Computed values

formula; space group; case; functional; remark; energy of substitution [eV]
Y2IrNi3 intermetallic; R-3m; Co substituting for Ir (Co_{Ir}), site fraction 1/4; BLYP; doubtful: it includes the strain energy of another functional's geometry; 1.38
chromium carbide Cr23C6; Fm-3m; Li substituting for Cr (Li_{Cr}) (12-fold site), site fraction 1/23; GGA-PBEsol; -; 0.07
magnesium monoxide (MgO); Ibam; N substituting for O (N_{O}) (site 1 of 3), site fraction 1/24; DFT-LDA; doubtful: it includes the strain energy of another functional's geometry; 5.90
silver indium gallium selenide Ag3In2GaSe6; C2; Zn substituting for In (Zn_{In}) (site 1 of 3), site fraction 1/4; GGA-PBEsol; -; 0.42
ordered PtS0.75Se0.75Te0.5; P1; vanadium substituting for Pt (next to 5 S and 1 Se), site fraction 1/8; PET-OMat-S (machine-learned potential); doubtful: it includes the strain energy of another functional's geometry; -0.71
YbMgSn intermetallic; P31m; In substituting for Sn (In_{Sn}) (next to 3 Mg and 6 Yb), site fraction 1/9; SevenNet-0 (machine-learned potential); -; 0.68
TiTaRu2 intermetallic; Cmmm; vanadium substituting for Ti (site 2 of 2), site fraction 1/6; r²SCAN; -; 1.40
Sr2MgAu3Al4 intermetallic; C222; Tl substituting for Al (Tl_{Al}) (site 1 of 3), site fraction 1/12; GGA-PBEsol; -; 0.93